Computed values

With vdW-DF-cx, we obtain for rock-salt AgBr (Fm-3m, #225) a density of 6.71 g/cm³ and a formation energy with respect to competing phases of -22 meV atom⁻¹. Measurements on it find a density of 6.48 g/cm³ (298 K).

Calculations on KTaSiO5 (Pba2, #32) with r²SCAN yield a density of 5.05 g/cm³, a formation energy with respect to competing phases of 17 meV atom⁻¹ and a cohesive energy per atom of 6.43 eV per atom.

With r²SCAN, we obtain for La3Y3Al2 (P-6m2) a density of 5.24 g/cm³, a formation energy with respect to competing phases of 54 meV atom⁻¹, a cohesive energy per atom of 4.12 eV per atom and a N(E_F) of 1.04 per eV per atom.

With r²SCAN, we obtain for Ca3H4Te (P4/mmm, #123) a density of 3.10 g/cm³, a formation energy with respect to competing phases of 26 meV atom⁻¹ and a cohesive energy per atom of 3.19 eV per atom.

With r2SCAN+rVV10, we obtain for spinel MnCr2S4 (Fd-3m) a density of 3.74 g/cm³, a formation energy with respect to competing phases of -40 meV atom⁻¹ and a cohesive energy per atom of 4.44 eV per atom.

With r²SCAN, we obtain for SrMn2As2 (P-3m1) a density of 4.97 g/cm³ and a cohesive energy per atom of 3.73 eV per atom.

Calculations on Mn3CoH5 (C2/c) with r²SCAN yield a density of 5.48 g/cm³, a cohesive energy per atom of 2.88 eV per atom and a N(E_F) of 0.16 per eV per atom.

Calculations on K2Ni4P3 (Amm2, #38) with r2SCAN+rVV10 yield a density of 3.88 g/cm³, a cohesive energy per atom of 3.97 eV per atom and a N(E_F) of 0.44 per eV per atom.

With r2SCAN+D4, we obtain for BiTeF (P6_3mc, #186) a density of 7.24 g/cm³ and a formation energy with respect to competing phases of 110 meV atom⁻¹.

With r2SCAN+rVV10, we obtain for Bi8GaB23S48 (P1, #1) a density of 3.35 g/cm³, a formation energy with respect to competing phases of 32 meV atom⁻¹ and a cohesive energy per atom of 4.40 eV per atom.

With r²SCAN, we obtain for palmierite-type Ba3Nb2O8 (R-3m) a density of 5.32 g/cm³, a formation energy with respect to competing phases of 24 meV atom⁻¹ and a cohesive energy per atom of 6.37 eV per atom.

With r2SCAN+rVV10, we obtain for Ti2RuBeP2 (Pmc2_1, #26) a density of 5.82 g/cm³, a cohesive energy per atom of 5.57 eV per atom and a N(E_F) of 0.48 per eV per atom.

Calculations on BiSbCl2 (C2/m) with optB86b-vdW yield a density of 5.45 g/cm³ and a formation energy with respect to competing phases of 38 meV atom⁻¹.

With GGA-PBE, we obtain for PdRhO2 (R-3m, #166) a density of 8.11 g/cm³, a formation energy with respect to competing phases of 38 meV atom⁻¹, a cohesive energy per atom of 4.48 eV per atom and a N(E_F) of 0.18 per eV per atom.

Calculations on Pa4Ge3 (I-43d, #220) with r²SCAN yield a density of 11.51 g/cm³, a cohesive energy per atom of 5.72 eV per atom and a N(E_F) of 1.414 per eV per atom.

Calculations on Na3DyCl6 (C2, #5) with r2SCAN+rVV10 yield a density of 2.87 g/cm³ and a formation energy with respect to competing phases of 17 meV atom⁻¹.

With r2SCAN+D4, we obtain for SbICl2F6 (P2/c, #13) a density of 3.73 g/cm³ and a formation energy with respect to competing phases of -39 meV atom⁻¹.

With r2SCAN+rVV10, we obtain for HfTaTe (P4/nmm, #129) a density of 11.78 g/cm³, a formation energy with respect to competing phases of 26 meV atom⁻¹, a cohesive energy per atom of 6.36 eV per atom and a N(E_F) of 0.57 per eV per atom.

Calculations on Nd2TiO5 (Pnma, #62) with r²SCAN yield a density of 5.83 g/cm³ and a formation energy with respect to competing phases of -24 meV atom⁻¹.

With GGA-PBE, we obtain for LiV2B6 (P6/mmm, #191) a density of 3.87 g/cm³, a cohesive energy per atom of 6.10 eV per atom and a N(E_F) of 0.26 per eV per atom.

With r²SCAN, we obtain for SiO2 (Ama2) a density of 2.20 g/cm³, a formation energy with respect to competing phases of 7 meV atom⁻¹ and a cohesive energy per atom of 6.46 eV per atom. When SiO2 (amorphous) is measured, the density is 2.27 g/cm³ (300 K). When SiO2 (phase not stated) is measured, the cohesive energy is 445.8 kcal/mol.

With r²SCAN, we obtain for HfCu2Si2 (Cmcm, #63) a density of 8.39 g/cm³, a formation energy with respect to competing phases of 52 meV atom⁻¹, a cohesive energy per atom of 5.06 eV per atom and a N(E_F) of 0.30 per eV per atom.

With r²SCAN, we obtain for PtSn3S2 (R32, #155) a density of 7.73 g/cm³, a formation energy with respect to competing phases of 268 meV atom⁻¹, a cohesive energy per atom of 3.82 eV per atom and a N(E_F) of 0.33 per eV per atom.

With GGA-PBEsol, we obtain for WV2Ru (Fm-3m, #225) a density of 11.78 g/cm³, an average distance from each atom to its closest neighbor of 2.606 Å, a lattice constant a of 6.019 Å and an average V-site bond length (8 nearest neighbors) of 2.606 Å.

With r2SCAN+U, we obtain for CoTiF8 (Imm2, #44) a density of 3.62 g/cm³ and a formation energy with respect to competing phases of 42 meV atom⁻¹.

With GGA-PBE, we obtain for LiLaSbAs (P4/nmm, #129) a density of 5.89 g/cm³, a cohesive energy per atom of 3.88 eV per atom and a N(E_F) of 0.11 per eV per atom.

Calculations on Ba4ZnTiOs2O12 (R-3m) with r2SCAN+U yield a density of 7.83 g/cm³ and a formation energy with respect to competing phases of -2 meV atom⁻¹.

Calculations on beta-MnO2 (P42/mnm) with r2SCAN+U yield a density of 5.21 g/cm³. Measurements on MnO2 (P42/mnm) find a density of 5.026 g/cm³ (rutile).

Calculations on Ti3Hg2C2 (R-3m, #166) with r²SCAN yield a density of 9.37 g/cm³, a formation energy with respect to competing phases of -22 meV atom⁻¹, a cohesive energy per atom of 5.02 eV per atom and a N(E_F) of 0.29 per eV per atom.

With r2SCAN+rVV10, we obtain for Zn3(PO4)2 (P-1, #2) a density of 4.49 g/cm³, a formation energy with respect to competing phases of 6 meV atom⁻¹ and a cohesive energy per atom of 4.85 eV per atom. In the lab, Zn3(PO4)2 (monoclinic) shows a density of 4 g/cm³ (288 K).

With r²SCAN, we obtain for YPb3 (Pm-3m, #221) a density of 10.28 g/cm³, a formation energy with respect to competing phases of 17 meV atom⁻¹, a cohesive energy per atom of 3.51 eV per atom and a N(E_F) of 0.66 per eV per atom.

With r²SCAN, we obtain for NaSr3Zn5 (Fdd2) a density of 4.13 g/cm³, a cohesive energy per atom of 1.68 eV per atom and a N(E_F) of 0.703 per eV per atom.